First-principles data

r²SCAN+rVV10 run on In₁₅GaBi₄ intermetallic [P4/mmm, tetragonal] finished: Fermi-level DOS projected onto In 5s orbitals (per eV per In atom) = 0.13, Fermi-level DOS projected onto In 5p orbitals (per eV per In atom) = 0.28, Fermi-level DOS projected onto Ga 4s orbitals (per eV per Ga atom) = 0.059, Fermi-level DOS projected onto Ga 4p orbitals (per eV per Ga atom) = 0.52, Fermi-level DOS projected onto Bi 6s orbitals (per eV per Bi atom) = 0.043, Fermi-level DOS projected onto Bi 6p orbitals (per eV per Bi atom) = 0.46
DD-RSH-CAM run on CaY₂ZrO₆ (calcium yttrium zirconium oxide) [R3, rhombohedral], calcium-site vacancy finished: ε(4+/3+) − E_v = 0.68 eV, E_c − ε(4+/3+) = 6.90 eV, ε(−/2−) − E_v = 2.59 eV, E_c − ε(−/2−) = 4.99 eV
r²SCAN run on Ca₈Au₂Ga intermetallic [Cm, monoclinic] finished: calculated fundamental gap including spin–orbit effects = 0.00 eV
HSE06 run on Y₂MnF₈ (yttrium manganese fluoride) [C2/m, monoclinic] finished: calculated minimum direct band gap = 7.17 eV
r²SCAN+rVV10 run on SnSe(010) (Cmcm) with a rock-salt MgO(100) overlayer finished: work of separation per unit area = 0.507 J m-2, shortest nearest-neighbour distance across the interface = 3.06 angstrom, dipole potential step across the interface = 0.157 eV
HSE06 run on zincblende CdSe, gold on the cadmium site, 1-in-16 replacement finished: calculated widest DOS gap near the Fermi level E_F = 1.135 eV, calculated HOMO-LUMO energy gap ΔE_HL = 0.000 eV; vs lab value: undoped CdSe (zincblende, F-43m): band gap = 1.7 eV (300 K)
GGA-PBEsol run on GaInCdSe₂Te₂ [C2, monoclinic] finished: bulk modulus B_0 = 30 GPa
r²SCAN run on YMg15 [P3m1] finished: shear modulus G = 20 GPa, elastic modulus = 52 GPa
HSE06 run on CuH₁₀C₁₀P₂O₂I [C2, monoclinic] finished: calculated VBM–CBM gap = 3.0 eV
HSE06 run on zinc-blende ZnSe [F-43m] finished: static dielectric constant = 9; vs lab value: static permittivity = 9.2 (300 K)
r²SCAN run on Ca₃MoO₆ (calcium molybdenum oxide) [C2/m, monoclinic] finished: 4d orbital population per Mo atom (occupied states) = 3.3, centroid of the occupied Mo 4d PDOS (E_VBM = 0) = -3.97 eV, 2p orbital population per O atom (occupied states) = 5.1, centroid of the occupied O 2p PDOS (E_VBM = 0) = -1.73 eV
r²SCAN run on urusovite (CuAlO₅As), evaluated at temperature T = 300 K finished: force from third-order IFCs as % of that from second-order IFCs at classical thermal displacements = 15, 4ph percentage of the scattering rate of heat-carrying modes = 10, Wigner coherence term as a percentage of total κ_L = 6
r²SCAN run on Ag₃Au₄Ga intermetallic [I4/mmm, tetragonal] finished: lightness (L*) = 88, CIE a* = 0.00, color parameter b* = 15, C* = 15
r²SCAN run on KLiPbO₃ (potassium lithium lead oxide) [P2₁/m, monoclinic] finished: splitting of the top two valence bands = 0.04 eV
r²SCAN run on MnPtCu₂ intermetallic [P4/mmm, tetragonal] finished: R at λ = 450 nm = 58 %, R at λ = 550 nm = 68 %, R at λ = 633 nm = 66 %, R at λ = 650 nm = 65 %
r²SCAN+SOC run on PbAc2S4 [I-42d] finished: valence-band spin splitting = 26 meV, conduction-band spin splitting = 18 meV
r²SCAN+rVV10 run on Fm-3m PaN(100) on Fdd2 Ag2O3(010) (remark: this method failed a lab check: work of separation) finished: work of separation per unit area = 10.94 J m-2
r²SCAN+rVV10 shifted to the HSE06 gap run on C10H8N6 [P21/c] finished: refractive index n in the crystallographic c direction at λ = 589 nm = 1.80, refractive index along a* (λ = 589 nm) = 1.84, index of refraction for b-polarized light (589 nm) = 1.93
r²SCAN run on Pt₂CaGeSi [P4/nmm, tetragonal] finished: C11 = 178 GPa, C12 = 80.1 GPa, C13 = 120 GPa, C33 = 183 GPa, C44 = 48.7 GPa, C66 = 9.9 GPa
HISS run on Hf₃Ga₂ intermetallic [P4/mbm, tetragonal] finished: density of states within about 0.2 eV of the Fermi energy = 0.739 states/eV per atom
HSE06 run on Ti₂IBr₃ [Pmn2₁, orthorhombic] finished: calculated VBM–CBM gap = 2.6 eV
MEAM (force field) run on PtCu₃ intermetallic [P4/nmm, tetragonal], +2.4% (001) biaxial strain (remark: doubtful: it relaxed to a cell whose proportions differ from the given one's by over 8%) finished: energy difference ΔE with respect to the unstrained lattice = 7.535 meV atom⁻¹, avg. in-plane stress (+ = tension) = 3.867 GPa
r²SCAN+U run on AmWO4 [C2/c] finished: calculated E_CBM − E_VBM in the gapped spin channel = 4.39 eV
r²SCAN+rVV10 run on GdAgTe₂ (gadolinium silver telluride) [P-42₁m, tetragonal] finished: shear modulus G = 22.2 GPa, elastic modulus = 57.2 GPa, negative ratio of transverse to axial strain = 0.29, theoretical density = 7.25 g/cm³, bulk modulus (K) = 45.0 GPa, universal anisotropy index A^U = 0.73; vs lab value: GdAgTe2 (tetragonal, GdAgTe2 type): density = 7.02 g/cm³ (X-ray)